formula, space group, method, result
Pb3CdSe4, R-3m, r2SCAN+rVV10, nearest neighbours (Cd–Se) 2.88 Å; nearest neighbours (Pb–Se) 3.05 Å
AgCuGeSe3, Cc, DFT (r2SCAN), nearest neighbours (Ge–Se) 2.34 Å; nearest neighbours (Cu–Se) 2.39 Å; nearest neighbours (Ag–Se) 2.62 Å
ZrPuCuS4, Imma, DFT (r2SCAN), nearest neighbours (Cu–S) 2.32 Å; nearest neighbours (Zr–S) 2.56 Å; nearest neighbours (Pu–S) 2.74 Å
Co2BiCsBr8, R-3, r2SCAN+U+rVV10, nearest neighbours (Co–Br) 2.34 Å; nearest neighbours (Bi–Br) 2.87 Å; nearest neighbours (Cs–Br) 3.85 Å
Ti6Co2Pd, Immm, DFT (r2SCAN), nearest neighbours (Ti–Co) 2.34 Å; nearest neighbours (Ti–Pd) 2.64 Å
Cu3VTe2Se2, Cmm2, DFT (r2SCAN), nearest neighbours (V–Se) 2.34 Å; nearest neighbours (Cu–Se) 2.40 Å; nearest neighbours (Cu–Te) 2.55 Å
Sn6Br5Cl7, Amm2, r2SCAN+rVV10, nearest neighbours (Sn–Cl) 2.59 Å; nearest neighbours (Sn–Br) 2.81 Å
AlInAu2Pd2Hf2, P-4m2, DFT (r2SCAN), nearest neighbours (Hf–Pd) 2.77 Å; nearest neighbours (Pd–Al) 2.77 Å; nearest neighbours (Hf–Au) 2.79 Å; nearest neighbours (Au–In) 2.89 Å
Sn4Ni2EuCe, Amm2, DFT (r2SCAN), nearest neighbours (Ni–Sn) 2.46 Å; nearest neighbours (Eu–Sn) 3.38 Å; nearest neighbours (Ce–Sn) 3.39 Å
C12H12CdO6, C2221, r2SCAN+rVV10, nearest neighbours (H–O) 0.98 Å; nearest neighbours (H–C) 1.08 Å; nearest neighbours (C–O) 1.27 Å; nearest neighbours (C–C) 1.34 Å; nearest neighbours (Cd–O) 2.22 Å
C12H19NNiSi, P-1, r2SCAN+rVV10, nearest neighbours (H–C) 1.08 Å; nearest neighbours (N–C) 1.18 Å; nearest neighbours (C–C) 1.41 Å; nearest neighbours (Ni–C) 1.72 Å; nearest neighbours (Si–C) 1.87 Å
SbI3Cl8, P-1, r2SCAN+rVV10, nearest neighbours (Sb–Cl) 2.36 Å; nearest neighbours (I–Cl) 2.37 Å; nearest neighbours (I–I) 2.91 Å
NpBaKS4, I4mm, r2SCAN+rVV10, nearest neighbours (Np–S) 2.49 Å; nearest neighbours (Ba–S) 3.10 Å; nearest neighbours (K–S) 3.10 Å
MnSrI4, C2/m, r2SCAN+U+rVV10, nearest neighbours (Mn–I) 2.92 Å; nearest neighbours (Sr–I) 3.23 Å
La2RhIr, Amm2, DFT (r2SCAN), nearest neighbours (Rh–Ir) 2.86 Å; nearest neighbours (La–Ir) 2.96 Å; nearest neighbours (La–Rh) 2.96 Å
Yb8Tl3, P-1, DFT (r2SCAN), nearest neighbours (Yb–Tl) 3.08 Å
CuZr2, I4/mcm, DFT (r2SCAN), nearest neighbours (Cu–Cu) 2.51 Å; nearest neighbours (Zr–Cu) 2.83 Å
NaPuH2F6, P21/c, DFT (r2SCAN), nearest neighbours (H–F) 1.12 Å; nearest neighbours (Na–F) 2.29 Å; nearest neighbours (Pu–F) 2.32 Å
CuPdSe4, P2/c, DFT (r2SCAN), nearest neighbours (Cu–Se) 2.40 Å; nearest neighbours (Se–Se) 2.44 Å; nearest neighbours (Pd–Se) 2.46 Å
SnAuPd6, C2/m, DFT (r2SCAN), nearest neighbours (Pd–Sn) 2.77 Å; nearest neighbours (Pd–Au) 2.78 Å; nearest neighbours (Pd–Pd) 2.78 Å
TcNa2F6, P-3m1, DFT (r2SCAN), nearest neighbours (Tc–F) 1.94 Å; nearest neighbours (Na–F) 2.38 Å
FeMnMo, Imma, DFT (r2SCAN), nearest neighbours (Fe–Fe) 2.36 Å; nearest neighbours (Mn–Mn) 2.37 Å; nearest neighbours (Mo–Mn) 2.78 Å
NpSm2K2Se6, C2/m, r2SCAN+rVV10, nearest neighbours (Np–Se) 2.83 Å; nearest neighbours (Sm–Se) 2.92 Å; nearest neighbours (K–Se) 3.30 Å
PuNaK2F6, P21/c, r2SCAN+U, nearest neighbours (Pu–F) 2.28 Å; nearest neighbours (Na–F) 2.29 Å; nearest neighbours (K–F) 2.64 Å